First-principles data

monoclinic Sr₂ZnGe₃ [Cm]; DFT (PBEsol); density of states within about 0.2 eV of the Fermi energy 0.209 states/eV per atom; G_VRH 28.17 GPa; VRH-averaged elastic modulus E 70.36 GPa; unscreened plasma energy averaged over polarisation directions 1.737 eV; ρ × λ (directional average) 78.36 10⁻¹⁶ Ω m²; Poisson's ratio νH in the Hill approximation 0.249
orthorhombic Sr₄N₂Cl₅ [Immm], (001)-oriented surface; r2SCAN+rVV10; surface energy 0.40 J/m2
tetragonal RuIn₃ [P4₂/mnm]; HSE06 hybrid DFT; formation energy from the elements -0.29 eV atom⁻¹
double perovskite Ba2MgWO6 [Fm-3m], interstitial H; r2SCAN with HSE06 band edges (remark: further charges may be stable); no. of unpaired e⁻ (charge +1) 0.00; no. of unpaired e⁻ (charge 0) 1
monoclinic Sr₃Al₂Ge₄ [C2/m]; r2SCAN with spin–orbit coupling (remark: The undoped crystal's own electrons and holes change the coefficient by 10 μV/K or more up to 10¹⁹ per cm³ at 300 K, up to 10²⁰ at 600 K and up to 10²⁰ at 900 K, and the second set's often at heavier doping and lower temperature too. Those values, of which some even have their sign reversed, hang on the overlap, and on giving electrons and holes the same relaxation time. r2SCAN can close a real gap. HSE06 gives these bands no gap); thermoelectric power of the undoped crystal at 300 K with density-of-states scattering 0 μV/K; thermoelectric power of the undoped crystal at 600 K with density-of-states scattering -20 μV/K; thermoelectric power of the undoped crystal at 900 K with density-of-states scattering -23 μV/K
monoclinic Sr₉Cu₂Zn₄O₁₄ [C2/m], Sr-site Tb, Wyckoff site 4i, x = 0.19, y = 0, z = 0.73; HSE06 hybrid DFT (remark: 4f levels left out); E(+/-) - E_VBM 3.30 eV; E_CBM - E(+/-) 0.33 eV
hexagonal Ba₄Ta₂O₉(0001) on a hexagonal MoTe₂(0001) substrate; r2SCAN+rVV10; work of separation (WoS) 0.226 J/m2; shortest interatomic distance across the interface 3.62 Å; interfacial dipole -0.601 eV
monoclinic Tl₂UCl₄F₂ [C2/m]; HSE06 hybrid DFT; calculated energy gap 3.62 eV
monoclinic RbCdVBr₆ [C2]; r2SCAN+U+rVV10; energy separation to the next valence band of the same spin 0.03 eV
CdI2-type silicon disulfide, +1% [112̄0] uniaxial strain, lateral dimensions fixed; HSE06+D3(BJ); calculated energy gap 2.16 eV
monoclinic Ag₂MoO₅ [C2/c]; r2SCAN shifted to the HSE06 gap; calculated absorption onset energy minus bandgap 0.04 eV; direct-transition absorption onset at α = 10 × 10⁴ cm⁻¹ 1.01 eV; photovoltaic efficiency limit of a 0.5 μm film from direct optical transitions 29.8 %
trigonal Ru₃P₂ [P3̄m1]; r2SCAN meta-GGA; calculated energy gap 0.00 eV
tetragonal LaOTeSe₂ [P4/nmm]; HSE06 hybrid DFT; calculated energy gap 0.00 eV
PbAl2O4 [Ama2], (120) surface, ending in half a plane of O over O and Al, from the bulk band edges; HSE06 hybrid DFT; CBM depth below vacuum 2.14 eV
tetragonal YScAg₂ [P4/mmm]; PET-MAD-S 1.6 (machine-learned potential); minimum optical phonon frequency ω_min at the Γ point (imaginary modes negative) 86.59 cm^-1
triclinic vanadium(III) chloride [P1̄]; r2SCAN+U+rVV10; shear modulus 12.6 GPa; Young's modulus E 31.4 GPa; Poisson's ratio 0.25; density 2.83 g/cm^3; bulk modulus B 18.2 GPa; universal anisotropy 2.6; vs measured: VCl3 (R-3): density = 2.87 g/cm³ (X-ray density)
lanarkite-type dilead molybdate; r2SCAN meta-GGA; Pb a-axis RMS displacement at 298 K 0.116 Å; Pb rms displacement from equilibrium along b, ⟨u_b²⟩^(1/2), at 298 K 0.131 Å; root-mean-square displacement of lead along the c axis at 298 K 0.118 Å; Mo a-axis RMS displacement at 298 K 0.098 Å; Mo rms displacement from equilibrium along b, ⟨u_b²⟩^(1/2), at 298 K 0.118 Å; root-mean-square displacement of molybdenum along the c axis at 298 K 0.113 Å
monoclinic SrSn(PO₄)₂ [C2/c]; r2SCAN meta-GGA; centre wavenumber of the strongest Raman band 365 cm^-1; percentage of the total Raman spectral area in the strongest line 41; scattering efficiency of the strongest Raman line 95 ×10⁻⁹ per cm per sr; Raman efficiency summed over all modes 230 ×10⁻⁹ per cm per sr; average high-frequency dielectric constant ε∞ 2.76
Nb3Mn8Ir [P3m1], neutral Mn vacancy (site 2 of 4), 36-atom cell, from the pure elements; r2SCAN+rVV10 (remark: doubtful); formation energy -1.13 eV
monoclinic Hf₂SnSe₆ [C2/m], in the unit cell of Ti₂SnSe₆; HSE06 hybrid DFT; calculated energy gap 0.76 eV
orthorhombic Cu₂HgSnSe₂S₂ [Fmm2]; r2SCAN meta-GGA; energy above the convex hull 25 meV atom⁻¹; cohesive energy 3.16 eV atom⁻¹; density 6.05 g/cm^3; heat of formation with spin-orbit effects included -0.355 eV atom⁻¹
tetragonal Y₃Si₆N₁₁ [P4bm]; r2SCAN meta-GGA; pressure shift rate of the highest-frequency vibrational mode 8.3 cm-1/GPa; mode gamma of the highest-energy phonon 1.07; lowest mode gamma of vibrations at 50 cm-1 or higher -0.8; elastic bulk modulus 153 GPa
TaS3 [P21/m]; r2SCAN+rVV10; second-order elastic constant C44 23.3 GPa; second-order elastic constant C55 12.2 GPa; second-order elastic constant C66 53.3 GPa; second-order elastic constant C15 -1.5 GPa; second-order elastic constant C25 -0.5 GPa; second-order elastic constant C35 0.8 GPa
monoclinic Li₂CoAlO₄ [C2/m]; r2SCAN+U; electron effective mass for density of states calculations 4.0 m0; NC (300 K) 2e+20 per cm³; energy of the next conduction band above the lowest one 0.41 eV; hole effective mass mh* 5.1 m0; hole density-of-states effective mass 5.7 m0; NV (300 K) 3.4e+20 per cm³